KZnP (space group P6_3/mmc, no. 194), at a temperature of 600 K
functional: r²SCAN
lattice contribution to the thermal conductivity along a within one grain of size 100 nm: 2.9 W/(m·K)
lattice thermal conductivity along the b axis within a single 100 nm grain: 2.9 W/(m·K)
lattice thermal conductivity κL of an individual 100 nm crystallite along the c axis: 1.0 W/(m·K)

CdZnGe2As4 (space group I-4), at 300 K
functional: r²SCAN
lattice contribution to the thermal conductivity along a within one grain of size 100 nm: 4.3 W/(m·K)
lattice thermal conductivity along the b axis within a single 100 nm grain: 4.3 W/(m·K)
lattice thermal conductivity κL of an individual 100 nm crystallite along the c axis: 3.8 W/(m·K)

double perovskite lanthanum magnesium titanate, at a temperature of 300 K
functional: r²SCAN
lattice contribution to the thermal conductivity along a within one grain of size 100 nm: 2.9 W/(m·K)
lattice thermal conductivity along the b axis within a single 100 nm grain: 2.5 W/(m·K)
lattice thermal conductivity κL of an individual 100 nm crystallite along the c axis: 2.9 W/(m·K)

PdZrF6 (space group P-31c, no. 163), at a temperature of 300 K
functional: r²SCAN
lattice contribution to the thermal conductivity along a within one grain of size 100 nm: 1.7 W/(m·K)
lattice thermal conductivity along the b axis within a single 100 nm grain: 1.7 W/(m·K)
lattice thermal conductivity κL of an individual 100 nm crystallite along the c axis: 3.0 W/(m·K)

actinium tribromide (space group P6_3/m, no. 176), at a temperature of 600 K
functional: r2SCAN+rVV10
lattice contribution to the thermal conductivity along a within one grain of size 100 nm: 0.60 W/(m·K)
lattice thermal conductivity along the b axis within a single 100 nm grain: 0.60 W/(m·K)
lattice thermal conductivity κL of an individual 100 nm crystallite along the c axis: 1.1 W/(m·K)

MoTeS (space group R3m, no. 160), at a temperature of 600 K
functional: r2SCAN+rVV10
lattice contribution to the thermal conductivity along a within one grain of size 100 nm: 13 W/(m·K)
lattice thermal conductivity along the b axis within a single 100 nm grain: 13 W/(m·K)
lattice thermal conductivity κL of an individual 100 nm crystallite along the c axis: 0.73 W/(m·K)

CuPdTeO6 (space group C2/c), at 300 K
functional: r²SCAN
lattice contribution to the thermal conductivity along a within one grain of size 100 nm: 8.1 W/(m·K)
lattice thermal conductivity along the b axis within a single 100 nm grain: 8.5 W/(m·K)
lattice thermal conductivity κL of an individual 100 nm crystallite along the c axis: 4.0 W/(m·K)

ScP5 (space group P2_1/m, no. 11), at a temperature of 300 K
functional: r²SCAN
lattice contribution to the thermal conductivity along a within one grain of size 100 nm: 5.0 W/(m·K)
lattice thermal conductivity along the b axis within a single 100 nm grain: 7.5 W/(m·K)
lattice thermal conductivity κL of an individual 100 nm crystallite along the c axis: 7.3 W/(m·K)

Mg2SeS (space group P-4m2), at 600 K
functional: r²SCAN
lattice contribution to the thermal conductivity along a within one grain of size 100 nm: 6.5 W/(m·K)
lattice thermal conductivity along the b axis within a single 100 nm grain: 6.5 W/(m·K)
lattice thermal conductivity κL of an individual 100 nm crystallite along the c axis: 4.5 W/(m·K)

Cu2ScInO4 (space group P-3m1), at 600 K
functional: r²SCAN
lattice contribution to the thermal conductivity along a within one grain of size 100 nm: 5.7 W/(m·K)
lattice thermal conductivity along the b axis within a single 100 nm grain: 5.7 W/(m·K)
lattice thermal conductivity κL of an individual 100 nm crystallite along the c axis: 7.3 W/(m·K)

MgTe6O13 (space group R-3), at 300 K
functional: r²SCAN
lattice contribution to the thermal conductivity along a within one grain of size 100 nm: 1.4 W/(m·K)
lattice thermal conductivity along the b axis within a single 100 nm grain: 1.4 W/(m·K)
lattice thermal conductivity κL of an individual 100 nm crystallite along the c axis: 1.2 W/(m·K)

Rb3Sr2UO6 (space group C2/m, no. 12), at a temperature of 300 K
functional: r2SCAN+U
lattice contribution to the thermal conductivity along a within one grain of size 100 nm: 2.6 W/(m·K)
lattice thermal conductivity along the b axis within a single 100 nm grain: 2.4 W/(m·K)
lattice thermal conductivity κL of an individual 100 nm crystallite along the c axis: 1.9 W/(m·K)

ordered In0.5Al0.5Se (space group I4/mcm, no. 140), at a temperature of 300 K
functional: r2SCAN+rVV10
lattice contribution to the thermal conductivity along a within one grain of size 100 nm: 0.74 W/(m·K)
lattice thermal conductivity along the b axis within a single 100 nm grain: 0.74 W/(m·K)
lattice thermal conductivity κL of an individual 100 nm crystallite along the c axis: 5.6 W/(m·K)

catamarcaite Cu6GeWS8, at a temperature of 300 K
functional: r²SCAN
lattice contribution to the thermal conductivity along a within one grain of size 100 nm: 2.5 W/(m·K)
lattice thermal conductivity along the b axis within a single 100 nm grain: 2.5 W/(m·K)
lattice thermal conductivity κL of an individual 100 nm crystallite along the c axis: 2.1 W/(m·K)

Ba7Br2Cl12 (space group P-6, no. 174), at a temperature of 300 K
functional: r2SCAN+rVV10
lattice contribution to the thermal conductivity along a within one grain of size 100 nm: 0.38 W/(m·K)
lattice thermal conductivity along the b axis within a single 100 nm grain: 0.38 W/(m·K)
lattice thermal conductivity κL of an individual 100 nm crystallite along the c axis: 0.51 W/(m·K)

Sr2RuNbO6 (space group I4/m, no. 87), at a temperature of 600 K
functional: r²SCAN
lattice contribution to the thermal conductivity along a within one grain of size 100 nm: 2.1 W/(m·K)
lattice thermal conductivity along the b axis within a single 100 nm grain: 2.1 W/(m·K)
lattice thermal conductivity κL of an individual 100 nm crystallite along the c axis: 2.5 W/(m·K)